Formula & Space group & Case & Functional & Remark & Result \\
\hline
TaO$_{2}$(100) (P4$_{2}$/mnm)/ZrO$_{2}$(210) (Pca2$_{1}$) interface & - & - & r2SCAN+rVV10 with HSE06 band edges & this method failed a lab check: a barrier's change between two metals on one substrate & n-type Schottky barrier height 0.988 eV; p-type Schottky barrier height 4.51 eV \\
Y$_{4}$AuPSe$_{2}$ & No. 10 & - & DFT (r2SCAN) & - & N_4d(E$_{F}$) of Y in states/(eV·Y atom) 0.74; N_5d(E$_{F}$) of Au in states/(eV·Au atom) 0.048; N_3p(E$_{F}$) of P in states/(eV·P atom) 0.085; N_4p(E$_{F}$) of Se in states/(eV·Se atom) 0.084 \\
BaSrCrRuO$_{6}$ & No. 186 & double counting: following, kelvin: 600 & PBEsol+DMFT at 600 K, paramagnetic & - & energy gap from paramagnetic DMFT 0.8 eV; largest PM-state long-lived site magnetic moment along one axis calculated with DMFT 2.80 μ_B; maximum DMFT instantaneous local moment √⟨m_z²⟩ 2.98 μ_B \\
junction between Ga0.8125Al0.1875N and In0.0625Al0.0625Ga0.875N on a (10$\bar{1}$0) Ga0.8125Al0.1875N substrate & - & - & HSE06 + spin-orbit coupling & - & conduction-band edge of In0.0625Al0.0625Ga0.875N above that of Ga0.8125Al0.1875N -0.285 eV; calculated E$_{g}$(Ga0.8125Al0.1875N) 3.62 eV; calculated E$_{g}$(In$_{0.0625}$Al$_{0.0625}$Ga$_{0.875}$N) 3.13 eV \\
Pb$_{3}$Mg$_{3}$S$_{2}$Se$_{4}$ & No. 8 & - & SevenNet-l3i5 (machine-learned potential) & - & Hill shear modulus 6.15 GPa; polycrystalline Young's modulus (Hill) 17.21 GPa; ν$_{H}$ 0.400; polycrystalline longitudinal elastic wave velocity v$_{l}$ 2.784 km/s; S-wave velocity of the polycrystalline material 1.139 km/s; θ$_{D}$^el 121.7 K \\
TlTiSbO6 & P312 & - & DFT (r2SCAN) & - & calculated min. direct gap (incl. SOC) 2.20 eV \\
Na$_{2}$PtSe$_{2}$ & No. 36 & ε_[010] = +2.4%, uniaxial & MN12-SX & - & calculated electronic band gap 2.0 eV \\
Au(SeH)Se & No. 12 & - & r2SCAN+rVV10 & - & imaginary part of the interband dielectric function at 3 eV 7.4; imaginary part of the interband dielectric function at 5 eV 7.4 \\
BrCl & No. 63 & holes & HSE06 + spin-orbit coupling & - & maximum power factor divided by relaxation time at room temperature 28 ×10¹⁰ W/(m K² s); maximum power factor divided by relaxation time at 600 K 62 ×10¹⁰ W/(m K² s); maximum power factor divided by relaxation time at 900 K 74 ×10¹⁰ W/(m K² s) \\
BaP$_{2}$O$_{4}$H$_{4}$ & No. 68 & ε_[001] = -0.5%, uniaxial & HSE06+D3(BJ) & - & electron effective mass 0.71 m0 \\
BaSrZn2 & R3m & - & r2SCAN+rVV10 & - & calculated electronic band gap 0.0 eV \\
stannite Cu$_{2}$CdSnTe$_{4}$ & - & V$_\text{Sn}^{0}$ defect, Sn-rich & r2SCAN+rVV10 & - & formation energy before geometry optimization 2.75 eV \\
Zr$_{3}$SiC & No. 63 & - & DFT (r2SCAN) & - & bulk modulus K 156 GPa \\
Ba$_{2}$MgPtO$_{6}$ & No. 225 & - & DFT (r2SCAN) & - & elastic modulus c$_{11}$ 219 GPa; elastic modulus c$_{12}$ 88.6 GPa; elastic modulus c$_{44}$ 84.6 GPa \\
Ga$_{2}$AlN$_{2}$P & No. 156 & - & DFT (r2SCAN) & - & lowest zone-center optical phonon frequency (negative if imaginary) 95.52 cm⁻¹ \\
Y8PtIn3 & P63mc & - & DFT (r2SCAN) & - & ⟨V$_{Bader}$⟩(Y) 19.7 Å3; ⟨V$_{Bader}$⟩(Pt) 42.8 Å3; ⟨V$_{Bader}$⟩(In) 45.1 Å3 \\